DFT results

WNb₅C₃N₃ [P3m1, #156] / DFT-PBEsol / ΔEf: -0.8 eV atom⁻¹
Ga2GeSe [I-42d] / DFT-HSE06 / mean atomic volume: 24 Å3/atom
BaCu(TeO3)2 [C2/c] / DFT-r2SCAN / formation energy relative to the convex hull: 21 meV atom⁻¹ / cohesive energy per atom: 4.27 eV atom⁻¹ / calculated density: 5.14 g/cm^3 / heat of formation with spin-orbit effects included: -1.513 eV atom⁻¹
AlAg₂BS₄ [I4̄, #82], positive charge carriers (holes) / r2SCAN+SOC / maximum PF/τ at 300 K: 19 ×10¹⁰ W/(m K² s) / maximum PF/τ at 600 K: 44 ×10¹⁰ W/(m K² s) / maximum PF/τ at 900 K: 53 ×10¹⁰ W/(m K² s)
vanadium silver carbide V₂Ag₂C [R3̄m, #166] / DFT-PBEsol / electrical resistivity at 300 K: 30 uOhm cm
intermetallic Mg₃ZnNi₂In₃ [P6̄2m, #189] / r2SCAN+rVV10 / mean atomic volume: 17 Å3/atom
scandium aluminum nitride ScAl₃N₄ [Cm, #8], vacant N site, Wyckoff position 2a at (0.3, 0, 0.29), chemical potentials most favourable to the defect / r2SCAN with HSE06 band edges (remark: further charges may be stable) / E_form at the VBM (q = +3): -4.47 eV / E_form at the VBM (q = +2): -2.99 eV / E_form at the VBM (q = +1): -1.06 eV / E_form at the VBM (q = 0): 2.87 eV / E_form at the VBM (q = -1): 7.25 eV / E_form at the VBM (q = -2): 12.22 eV
Sr2Hf7O16 [R-3], electrons / r2SCAN+SOC / Seebeck coefficient S at T = 600 K and doping concentration 1e+18 cm⁻³: -750 μV/K / Seebeck coefficient S at T = 600 K and doping concentration 1e+19 cm⁻³: -552 μV/K / Seebeck coefficient S at T = 600 K and doping concentration 1e+20 cm⁻³: -353 μV/K / Seebeck coefficient S at T = 600 K and doping concentration 1e+21 cm⁻³: -158 μV/K